DFT results

Ba1 In6 Pt1 [P4/mmm] was studied in DFT (r2SCAN), where its ΔH_f equals -0.53 eV atom⁻¹. Within G0W0 from r2SCAN (with r2SCAN's spin-orbit coupling added), Bi2ZnS4 [Fd-3m] is found to have a calculated lowest direct G₀W₀ quasiparticle gap including SOC of 1.87 eV and a calculated difference between the direct and fundamental band gaps (G0W0+SOC) of 1.02 eV. Ba8Ni2Ag [C2/m] was studied in DFT (r2SCAN), where its saturation magnetic polarisation J_s equals 0.011 T and its spin polarization P at the Fermi energy equals 4 %. Within hybrid DFT (HSE06), the (10-12) surface of CaAl2Si2-type BaCd2As2 [P-3m1] (ending in half a plane of Ba over Cd, from the bulk band edges) is found to have an E_vac − E_CBM of 2.46 eV. Neutral interstitial B in B1 Ca1 Fe1 [P4/nmm] (calculated in a cell of 24 atoms) was studied in PBEsol+DMFT, where its largest paramagnetic-state d-shell local moment at long times equals 0.751 Bohr magnetons and its largest instantaneous d-shell magnetic moment equals 1.855 Bohr magnetons. Cr5 O8 [C2/m] was studied in hybrid DFT (HSE06), where its calculated band gap equals 0.35 eV. Au1 Pt2 Sc4 [R-3m] was studied in DFT (r2SCAN) (remark: metallic, and in good metals electrons carry most of the heat), where its K/μ equals 4.13, its longitudinal sound velocity equals 4.05 km s⁻¹, its transverse sound velocity equals 1.73 km s⁻¹, its average acoustic velocity equals 1.96 km s⁻¹, its Debye characteristic temperature equals 215 K and its glass limit of κ_lat equals 0.57 W/mK. Within DFT (r2SCAN), Cs3 Lu1 O8 V2 [P21/m] is found to have an E_hull of 0.0 meV/atom, a cohesive energy of the solid of 5.53 eV atom⁻¹ and a mass per unit volume of 5.08 g cm⁻³. Nb2Cr2C3 [R-3m] was studied in DFT (r2SCAN), where its magnetic moment per atom equals 0.00 μB/atom. Co5 Pt7 [Cm] was studied in DFT (r2SCAN), where its atomic volume equals 13.8 Å3/atom. Within DFT (r2SCAN), Al7 Cu2 Sr3 [R-3m] is found to have a Sr-4d N(E_F) per eV per Sr atom of 0.44, a Cu-3d N(E_F) per eV per Cu atom of 0.080 and an Al-3p N(E_F) per eV per Al atom of 0.35. Within DFT (PBEsol), BaTa4C6 [P4/mmm] (+2% uniaxial strain along [110]) is found to have a calculated band gap of 0.00 eV. Within r2SCAN+U, Rb3PuO4(OH)2·3H2O [C2/c] is found to have a Pu local moment of 0.96 Bohr magnetons. Within r2SCAN+rVV10 with HSE06 band edges, a N monovacancy in C17H17NO4Zn [C2] (assuming phase equilibrium with the bulk decomposition products) is found to have a defect formation energy with E_F halfway between the VBM and CBM of 0.97 eV. Within hybrid DFT (HSE06), a substitutional Sn impurity at the Bi site in delta-BiBO is found to have an ε(0/+) − E_v of 1.89 eV, a donor ionization energy (0/+) of 3.48 eV, an acceptor ionization energy (-/0) of 2.12 eV and an E_c − ε(-/0) of 3.25 eV. AgCdCl6 [P-1] was studied in hybrid DFT (HSE06), where its calculated band gap equals 1.55 eV. Within r2SCAN + spin-orbit coupling, Cr1 Cs2 S1 Se2 [C2/c] is found to have a spin magnetization μ₀M of 0.12 T. Fe1 O5 Pa1 Tl1 [P-1] was studied in r2SCAN+U, where its molecular-field ordering temperature equals 372 K, its Weiss temperature θ_W equals 155 K, its magnon band width equals 84 meV, its maximum magnon velocity v_max equals 20 km s⁻¹ and its lowest spin-wave speed c_min equals 1.2 km s⁻¹. Ca2 Pd1 Si2 [C2/m] was studied in DFT (r2SCAN), where its ε_2^inter(3 eV) equals 11 and its ε_2^inter(5 eV) equals 6.2. Within r2SCAN with HSE06 band edges, a substitutional F impurity at the O site in Bi3 In1 O6 [R-3] (at (0.06, 0.2, 0.39), Wyckoff 18f, defect E_form minimized over allowed chemical potentials) is found to have an energy of formation for net charge +1 with the electron chemical potential at the VBM of -1.65 eV and an energy of formation for net charge -1 with the electron chemical potential at the VBM of 3.62 eV. ordered CaNi2Ge1.5Si0.5 [P-4m2] was studied in DFT (r2SCAN), where its g(E_F) equals 0.50 per eV per atom. The (110) face of Cr1 Mo4 Ta3 [P4/mmm] (11.1-Å-thick slab) was studied in DFT (r2SCAN), where its DOS near E_F (about ±0.2 eV) equals 0.720 states/eV per atom. Al1 Ca1 O6 Sc1 Si1 [P21/c] (absolute temperature 600 K) was studied in DFT (r2SCAN), where its median mean free path of heat carriers equals 9.0 nm, its median group velocity v_g of the heat carriers equals 3.9 km s⁻¹ and its κ-weighted median phonon relaxation time equals 2.2 ps. F1 O2 Y1 [P-6m2] was studied in r2SCAN+rVV10, where its magnetic moment per atom equals 0.00 μB/atom. Au1 Nb1 Pd1 [Pnma] was studied in DFT (r2SCAN), where its 4d orbital population per Nb atom (occupied states) equals 4.2, its normalized first moment of the occupied Nb 4d projected density of states about E_F equals -2.58 eV, its 4d orbital population per Pd atom (occupied states) equals 9.2, its normalized first moment of the occupied Pd 4d projected density of states about E_F equals -3.44 eV, its 5d orbital population per Au atom (occupied states) equals 9.5 and its normalized first moment of the occupied Au 5d projected density of states about E_F equals -5.39 eV. palladium (110)/ML MoSSe (Se side down) was studied in r2SCAN+rVV10, where its energy per unit area to separate the interface into unrelaxed slabs equals 1.50 J/m^2, its interlayer spacing at the contact equals 2.29 Å and its contact work function equals 4.82 eV. Within hybrid DFT (HSE06), a film of cubic copper(I) chloride (110) on cubic silicon (110), lattice match 2 (remark: this method missed its lab check) is found to have a conduction band step from Si to CuCl of 1.59 eV. Within r2SCAN+rVV10, Mn1 Se4 V1 [P2/m] is found to have a saturation magnetic polarisation J_s of 0.39 T and a spin polarization P at the Fermi energy of 63 %. Within hybrid DFT (HSE06), an oxygen–titanium divacancy (V_O–V_Ti) in anatase titania [I41/amd] (remark: the host may rearrange around v_O–v_Ti(+2); a lower state of v_O–v_Ti(+2) may be missing; the host may rearrange around v_Ti(0)) is found to have a complex binding energy (positive if bound) for Fermi level at the host's own trapped hole's level of 0.25 eV. The (101) face of tripotassium vanadate [I-42m] was studied in the study of adsorption in HSE06 (starting from r2SCAN's structures), where its H adsorption energy (HSE06) equals 0.53 eV. Within r2SCAN+rVV10, the (013) face of Hf1 Lu2 S6 Sn1 [Fdd2] is found to have a γ_surf of 0.61 J/m^2. Ga1 N4 Sc2 Y1 [C2/m] was studied in DFT (r2SCAN), where its atomic volume equals 11.8 Å3/atom.